r²SCAN gives Sc2BaAs2O (P4/mmm, #123) (remark: metallic, and in good metals electrons carry most of the heat) a Pugh ratio (K/G) of 1.53, a longitudinal sound velocity of 5.01 km s⁻¹, a v_t of 2.96 km s⁻¹, a Debye velocity of 3.28 km s⁻¹, a T_Debye of 348 K and a minimum lattice thermal conductivity κ_min of 0.77 W m⁻¹ K⁻¹.
r²SCAN predicts that AuPd15Ti4 (P4/mmm, #123) (remark: metallic, and in good metals electrons carry most of the heat) has a Pugh ratio (K/G) of 2.31, a longitudinal sound velocity of 5.19 km s⁻¹, a v_t of 2.72 km s⁻¹, a Debye velocity of 3.04 km s⁻¹, a T_Debye of 368 K and a minimum lattice thermal conductivity κ_min of 0.98 W m⁻¹ K⁻¹.
r2SCAN+U predicts that CaV3O5 (P21/m) has a Pugh ratio (K/G) of 1.93, a longitudinal sound velocity of 7.83 km s⁻¹, a v_t of 4.34 km s⁻¹, a Debye velocity of 4.83 km s⁻¹, a T_Debye of 656 K and a minimum lattice thermal conductivity κ_min of 1.9 W m⁻¹ K⁻¹.
r²SCAN predicts that Sr2SiS8O28 (P21/c) has a Pugh ratio (K/G) of 1.60, a longitudinal sound velocity of 4.01 km s⁻¹, a v_t of 2.34 km s⁻¹, a Debye velocity of 2.60 km s⁻¹, a T_Debye of 319 K and a minimum lattice thermal conductivity κ_min of 0.82 W m⁻¹ K⁻¹.
r2SCAN+rVV10 predicts that Bi3La4Sr2O2 (I4/mmm, #139) (remark: metallic, and in good metals electrons carry most of the heat) has a Pugh ratio (K/G) of 1.85, a longitudinal sound velocity of 3.74 km s⁻¹, a v_t of 2.09 km s⁻¹, a Debye velocity of 2.33 km s⁻¹, a T_Debye of 224 K and a minimum lattice thermal conductivity κ_min of 0.46 W m⁻¹ K⁻¹.
r2SCAN+rVV10 predicts that TaTe2Br6 (P-1, #2) has a Pugh ratio (K/G) of 2.04, a longitudinal sound velocity of 2.08 km s⁻¹, a v_t of 1.13 km s⁻¹, a Debye velocity of 1.26 km s⁻¹, a T_Debye of 118 K and a minimum lattice thermal conductivity κ_min of 0.24 W m⁻¹ K⁻¹.
r2SCAN+rVV10 predicts that C12H12Br4O2 (C2/c, #15) has a Pugh ratio (K/G) of 3.34, a longitudinal sound velocity of 2.70 km s⁻¹, a v_t of 1.25 km s⁻¹, a Debye velocity of 1.41 km s⁻¹, a T_Debye of 184 K and a minimum lattice thermal conductivity κ_min of 0.56 W m⁻¹ K⁻¹.
r²SCAN predicts that Al2Ir2CoFeZr2 (P-4m2, #115) (remark: metallic, and in good metals electrons carry most of the heat) has a Pugh ratio (K/G) of 1.93, a longitudinal sound velocity of 5.71 km s⁻¹, a v_t of 3.16 km s⁻¹, a Debye velocity of 3.52 km s⁻¹, a T_Debye of 426 K and a minimum lattice thermal conductivity κ_min of 1.1 W m⁻¹ K⁻¹.
r2SCAN+U predicts that VNbMg2O6 (R3, #146) has a Pugh ratio (K/G) of 2.35, a longitudinal sound velocity of 7.98 km s⁻¹, a v_t of 4.16 km s⁻¹, a Debye velocity of 4.66 km s⁻¹, a T_Debye of 631 K and a minimum lattice thermal conductivity κ_min of 1.9 W m⁻¹ K⁻¹.
r²SCAN gives Zr5YN6 (C2/m, #12) (remark: metallic, and in good metals electrons carry most of the heat) a Pugh ratio (K/G) of 1.59, a longitudinal sound velocity of 8.04 km s⁻¹, a v_t of 4.70 km s⁻¹, a Debye velocity of 5.21 km s⁻¹, a T_Debye of 671 K and a minimum lattice thermal conductivity κ_min of 1.8 W m⁻¹ K⁻¹.
r²SCAN gives CsC2O2 (C2/m, #12) a Pugh ratio (K/G) of 2.81, a longitudinal sound velocity of 2.88 km s⁻¹, a v_t of 1.41 km s⁻¹, a Debye velocity of 1.59 km s⁻¹, a T_Debye of 178 K and a minimum lattice thermal conductivity κ_min of 0.45 W m⁻¹ K⁻¹.
r²SCAN gives Mn3CaP2 (C2/m, #12) (remark: metallic, and in good metals electrons carry most of the heat) a Pugh ratio (K/G) of 1.45, a longitudinal sound velocity of 4.92 km s⁻¹, a v_t of 2.95 km s⁻¹, a Debye velocity of 3.26 km s⁻¹, a T_Debye of 373 K and a minimum lattice thermal conductivity κ_min of 0.89 W m⁻¹ K⁻¹.
r2SCAN+U gives MoVFeO7 (P-1, #2) a Pugh ratio (K/G) of 3.05, a longitudinal sound velocity of 5.51 km s⁻¹, a v_t of 2.63 km s⁻¹, a Debye velocity of 2.96 km s⁻¹, a T_Debye of 362 K and a minimum lattice thermal conductivity κ_min of 1.0 W m⁻¹ K⁻¹.
r2SCAN+rVV10 predicts that Bi2HfSr (R-3m, #166) (remark: metallic, and in good metals electrons carry most of the heat) has a Pugh ratio (K/G) of 1.70, a longitudinal sound velocity of 3.23 km s⁻¹, a v_t of 1.86 km s⁻¹, a Debye velocity of 2.06 km s⁻¹, a T_Debye of 195 K and a minimum lattice thermal conductivity κ_min of 0.39 W m⁻¹ K⁻¹.
r²SCAN predicts that AgPt3Sr2Si4 (P-4m2, #115) (remark: metallic, and in good metals electrons carry most of the heat) has a Pugh ratio (K/G) of 2.36, a longitudinal sound velocity of 4.61 km s⁻¹, a v_t of 2.40 km s⁻¹, a Debye velocity of 2.68 km s⁻¹, a T_Debye of 301 K and a minimum lattice thermal conductivity κ_min of 0.74 W m⁻¹ K⁻¹.
r2SCAN+U+rVV10 gives C4H6MnO5 (Pna21, #33) a Pugh ratio (K/G) of 3.06, a longitudinal sound velocity of 4.71 km s⁻¹, a v_t of 2.25 km s⁻¹, a Debye velocity of 2.53 km s⁻¹, a T_Debye of 352 K and a minimum lattice thermal conductivity κ_min of 1.1 W m⁻¹ K⁻¹.
r²SCAN gives Y8IrGa2 (C2/m) (remark: metallic, and in good metals electrons carry most of the heat) a Pugh ratio (K/G) of 2.12, a longitudinal sound velocity of 4.01 km s⁻¹, a v_t of 2.16 km s⁻¹, a Debye velocity of 2.41 km s⁻¹, a T_Debye of 239 K and a minimum lattice thermal conductivity κ_min of 0.52 W m⁻¹ K⁻¹.
r2SCAN+rVV10 predicts that MnRbP (P4/nmm, #129) has a Pugh ratio (K/G) of 1.37, a longitudinal sound velocity of 3.79 km s⁻¹, a v_t of 2.31 km s⁻¹, a Debye velocity of 2.55 km s⁻¹, a T_Debye of 263 K and a minimum lattice thermal conductivity κ_min of 0.56 W m⁻¹ K⁻¹.
r²SCAN gives In2Au6Ag (P42/mnm, #136) (remark: metallic, and in good metals electrons carry most of the heat) a Pugh ratio (K/G) of 6.12, a longitudinal sound velocity of 3.16 km s⁻¹, a v_t of 1.16 km s⁻¹, a Debye velocity of 1.31 km s⁻¹, a T_Debye of 149 K and a minimum lattice thermal conductivity κ_min of 0.44 W m⁻¹ K⁻¹.
r²SCAN gives AlCoFe2 (Pmmm, #47) (remark: metallic, and in good metals electrons carry most of the heat) a Pugh ratio (K/G) of 2.22, a longitudinal sound velocity of 6.10 km s⁻¹, a v_t of 3.24 km s⁻¹, a Debye velocity of 3.62 km s⁻¹, a T_Debye of 473 K and a minimum lattice thermal conductivity κ_min of 1.4 W m⁻¹ K⁻¹.
r²SCAN gives tolovkite (IrSbS) (P213, #198) a Pugh ratio (K/G) of 1.56, a longitudinal sound velocity of 5.23 km s⁻¹, a v_t of 3.07 km s⁻¹, a Debye velocity of 3.41 km s⁻¹, a T_Debye of 382 K and a minimum lattice thermal conductivity κ_min of 0.90 W m⁻¹ K⁻¹.
r²SCAN gives Ir4La2Ge3As (P-4m2, #115) (remark: metallic, and in good metals electrons carry most of the heat) a Pugh ratio (K/G) of 2.45, a longitudinal sound velocity of 4.60 km s⁻¹, a v_t of 2.36 km s⁻¹, a Debye velocity of 2.65 km s⁻¹, a T_Debye of 297 K and a minimum lattice thermal conductivity κ_min of 0.74 W m⁻¹ K⁻¹.
r²SCAN gives Ca3N2 (tricalcium dinitride) (C2/m, #12) a Pugh ratio (K/G) of 2.15, a longitudinal sound velocity of 6.50 km s⁻¹, a v_t of 3.49 km s⁻¹, a Debye velocity of 3.89 km s⁻¹, a T_Debye of 450 K and a minimum lattice thermal conductivity κ_min of 1.1 W m⁻¹ K⁻¹.
r²SCAN gives ZnAu3Mg2Y3 (Amm2, #38) (remark: metallic, and in good metals electrons carry most of the heat) a Pugh ratio (K/G) of 3.08, a longitudinal sound velocity of 3.78 km s⁻¹, a v_t of 1.80 km s⁻¹, a Debye velocity of 2.02 km s⁻¹, a T_Debye of 215 K and a minimum lattice thermal conductivity κ_min of 0.52 W m⁻¹ K⁻¹.
r²SCAN predicts that cubic Laves phase Pt2Y (remark: metallic, and in good metals electrons carry most of the heat) has a Pugh ratio (K/G) of 2.22, a longitudinal sound velocity of 4.48 km s⁻¹, a v_t of 2.38 km s⁻¹, a Debye velocity of 2.66 km s⁻¹, a T_Debye of 298 K and a minimum lattice thermal conductivity κ_min of 0.73 W m⁻¹ K⁻¹.
r2SCAN+rVV10 gives BeCdTe2 (Cm, #8) a Pugh ratio (K/G) of 2.14, a longitudinal sound velocity of 3.81 km s⁻¹, a v_t of 2.05 km s⁻¹, a Debye velocity of 2.28 km s⁻¹, a T_Debye of 224 K and a minimum lattice thermal conductivity κ_min of 0.48 W m⁻¹ K⁻¹.
r²SCAN predicts that Ti4VGa5 (P4/mmm) (remark: metallic, and in good metals electrons carry most of the heat) has a Pugh ratio (K/G) of 1.55, a longitudinal sound velocity of 5.92 km s⁻¹, a v_t of 3.49 km s⁻¹, a Debye velocity of 3.87 km s⁻¹, a T_Debye of 465 K and a minimum lattice thermal conductivity κ_min of 1.2 W m⁻¹ K⁻¹.
r²SCAN gives FeRh2Sb (I4/mmm, #139) (remark: metallic, and in good metals electrons carry most of the heat) a Pugh ratio (K/G) of 2.72, a longitudinal sound velocity of 5.23 km s⁻¹, a v_t of 2.60 km s⁻¹, a Debye velocity of 2.92 km s⁻¹, a T_Debye of 353 K and a minimum lattice thermal conductivity κ_min of 0.96 W m⁻¹ K⁻¹.
r²SCAN predicts that ZrMnLa2S6 (P21/c, #14) has a Pugh ratio (K/G) of 2.22, a longitudinal sound velocity of 5.16 km s⁻¹, a v_t of 2.74 km s⁻¹, a Debye velocity of 3.06 km s⁻¹, a T_Debye of 322 K and a minimum lattice thermal conductivity κ_min of 0.74 W m⁻¹ K⁻¹.
r2SCAN+rVV10 predicts that AlCuP2Se6 (R3, #146) has a Pugh ratio (K/G) of 1.54, a longitudinal sound velocity of 3.59 km s⁻¹, a v_t of 2.12 km s⁻¹, a Debye velocity of 2.35 km s⁻¹, a T_Debye of 246 K and a minimum lattice thermal conductivity κ_min of 0.54 W m⁻¹ K⁻¹.
r²SCAN predicts that BaFe2Se4 (I4/m) has a Pugh ratio (K/G) of 2.03, a longitudinal sound velocity of 2.96 km s⁻¹, a v_t of 1.62 km s⁻¹, a Debye velocity of 1.80 km s⁻¹, a T_Debye of 181 K and a minimum lattice thermal conductivity κ_min of 0.39 W m⁻¹ K⁻¹.
r²SCAN gives TiInCuS3 (P21/m, #11) a Pugh ratio (K/G) of 1.72, a longitudinal sound velocity of 3.93 km s⁻¹, a v_t of 2.25 km s⁻¹, a Debye velocity of 2.50 km s⁻¹, a T_Debye of 273 K and a minimum lattice thermal conductivity κ_min of 0.63 W m⁻¹ K⁻¹.